Simulation summary

Task: estimate the DFT-r2SCAN result for RaY2Si2S8 (space group No. 9).
Answer: mean Bader charge (Ra) 1.57 e, mean Bader charge (Y) 2.08 e, mean Bader charge (Si) 2.70 e and mean Bader charge (S) -1.39 e

Task: estimate the r²SCAN with HSE06 band edges result for As substituting for Se (AsSe) in TlPt2Se3 (space group No. 164) (at the defect's most favorable μ limit).
Answer: formation energy with Fermi level at valence band top (charge +1) 0.81 eV, formation energy with Fermi level at valence band top (charge 0) 0.81 eV and formation energy with Fermi level at valence band top (charge -1) 1.04 eV

Q: What does SG4 give for TiTa2C (space group No. 65)?
A: The density of states within about 0.2 eV of the Fermi level is 0.519 states/eV per atom and the mean Fermi velocity is 3.235 10⁵ m/s.

Task: estimate the DFT-r2SCAN result for a self-trapped electron in Ag2GaBO4 (space group I-4) (remark: no self-trapped carrier was found).
Answer: trapping energy 0.00 eV